Calculated properties

r2SCAN with HSE06 band edges predicts that O vacancy in Mg2ZnO3 [Cmc21] (site 4a at 0 0.33 0.89) (remark: further charges may be stable) has a unpaired electrons (charge +2) of 0.00, a unpaired electrons (charge +1) of 1 and a unpaired electrons (charge 0) of 0.00. r2SCAN with HSE06 band edges predicts that a Fe-for-Nb substitution in Ga1 Nb1 O6 Sr2 [I4/m, No. 87] (remark: further charges may be stable) has a unpaired electrons (charge +1) of 4, a unpaired electrons (charge 0) of 3, a unpaired electrons (charge -1) of 4, a unpaired electrons (charge -2) of 5 and a unpaired electrons (charge -3) of 4. r2SCAN with HSE06 band edges predicts that an Al-for-Si substitution in Ga2 Mg1 N4 Si1 [I-42m, No. 121] has a unpaired electrons (charge +1) of 2, a unpaired electrons (charge 0) of 1 and a unpaired electrons (charge -1) of 0.00. r2SCAN with HSE06 band edges predicts that a N-for-O substitution in O2 Sr1 [C2/c, No. 15] has a unpaired electrons (charge +1) of 0.00, a unpaired electrons (charge 0) of 1 and a unpaired electrons (charge -1) of 0.00. r2SCAN with HSE06 band edges gives N on O's site in Cu2O [Pn-3m] a unpaired electrons (charge 0) of 1 and a unpaired electrons (charge -1) of 0.00. r2SCAN+rVV10 with HSE06 band edges gives H vacancy in Dy(H2PO2)3 [C2/m] (site 8j at 0.24 0.19 0.87) (remark: By its imaginary polar vibration the perfect crystal would distort at 0 K, and these numbers are for the undistorted form) a unpaired electrons (charge +1) of 0.00, a unpaired electrons (charge 0) of 1 and a unpaired electrons (charge -1) of 0.00. r2SCAN with HSE06 band edges gives H in an interstitial position in Ba3 Nb2 O18 P4 [P-1, No. 2] a unpaired electrons (charge +1) of 0.00, a unpaired electrons (charge 0) of 1 and a unpaired electrons (charge -1) of 0.00. r2SCAN with HSE06 band edges gives interstitial Cs in Cs4Mg3H10 [Cmce] (remark: further charges may be stable) a unpaired electrons (charge +1) of 0.00 and a unpaired electrons (charge 0) of 1. r2SCAN with HSE06 band edges gives a Cl-for-C substitution in 4H-SiC (Wyck. 2b, frac. coords. 1/3 2/3 0.44) a unpaired electrons (charge +3) of 0.00 and a unpaired electrons (charge +2) of 1. r2SCAN with HSE06 band edges predicts that a S vacancy in Ba1 Pd2 S4 [P21/m, No. 11] (2e site (0.8, 0.25, 0.51)) has a unpaired electrons (charge +1) of 1 and a unpaired electrons (charge 0) of 0.00. r2SCAN with HSE06 band edges gives a N-for-O substitution in pabstite (BaSnSi3O9) (Wyck. 6k, x/a = 0.42, y/b = 0.28, z/c = 0.25) (remark: further charges may be stable) a unpaired electrons (charge 0) of 1 and a unpaired electrons (charge -1) of 0.00. r2SCAN with HSE06 band edges gives a Eu-for-Hg substitution in Cu2 Hg1 S2 Se2 Si1 [Fmm2, No. 42] (remark: further charges may be stable) a unpaired electrons (charge 0) of 7. r2SCAN with HSE06 band edges gives a Ge vacancy in ordered Sn0.5Ge0.5O2 [Cmmm, No. 65] a unpaired electrons (charge -3) of 1 and a unpaired electrons (charge -4) of 0.00. r2SCAN with HSE06 band edges gives interstitial O in Cl1 O3 Se1 Sm1 [Pnma, No. 62] (remark: further charges may be stable) a unpaired electrons (charge +2) of 2, a unpaired electrons (charge 0) of 0.00, a unpaired electrons (charge -1) of 1 and a unpaired electrons (charge -2) of 0.00. r2SCAN+rVV10 with HSE06 band edges gives a Mo vacancy in ordered W0.25Mo0.75Se2 [P-6m2, No. 187] (Wyckoff site 2h, x = 1/3, y = 2/3, z = 0.25) (remark: further charges may be stable) a unpaired electrons (charge -1) of 3 and a unpaired electrons (charge -2) of 0.00. r2SCAN with HSE06 band edges gives an Al-for-Mg substitution in zincblende MgS (remark: further charges may be stable) a unpaired electrons (charge +1) of 0.00 and a unpaired electrons (charge 0) of 1. r2SCAN with HSE06 band edges predicts that a Li-for-Mg substitution in In1 Mg2 N4 P1 [Pmn21, No. 31] (remark: further charges may be stable) has a unpaired electrons (charge 0) of 1 and a unpaired electrons (charge -1) of 0.00. r2SCAN with HSE06 band edges gives F on O's site in Zn4V2O9 [P21] (site 2a at 0.01 0.18 0.08) a unpaired electrons (charge +1) of 0.00 and a unpaired electrons (charge 0) of 1. r2SCAN with HSE06 band edges gives N vacancy in zinc-blende GaN [F-43m] a unpaired electrons (charge +3) of 0.00, a unpaired electrons (charge +2) of 1, a unpaired electrons (charge +1) of 0.00 and a unpaired electrons (charge 0) of 1. r2SCAN with HSE06 band edges gives H in an interstitial position in Mg3 Nb2 O8 [Cmce, No. 64] a unpaired electrons (charge +1) of 0.00, a unpaired electrons (charge 0) of 1 and a unpaired electrons (charge -1) of 0.00. r2SCAN with HSE06 band edges gives a Li-for-Hg substitution in Ag1 Ga1 Hg2 S4 [I-42m, No. 121] a unpaired electrons (charge +1) of 0.00, a unpaired electrons (charge 0) of 1 and a unpaired electrons (charge -1) of 0.00. r2SCAN with HSE06 band edges gives an Y vacancy in O12 Se1 Y6 [R-3, No. 148] a unpaired electrons (charge -3) of 0.00. r2SCAN+rVV10 with HSE06 band edges predicts that interstitial Ti in ilmenite-type TiSnO3 [R-3, No. 148] (remark: further charges may be stable) has a unpaired electrons (charge +3) of 1, a unpaired electrons (charge +2) of 2 and a unpaired electrons (charge +1) of 3. r2SCAN with HSE06 band edges predicts that H in an interstitial position in Al1 Ba2 Nb1 O6 [Fm-3m, No. 225] (remark: further charges may be stable) has a unpaired electrons (charge +1) of 0.00 and a unpaired electrons (charge 0) of 1.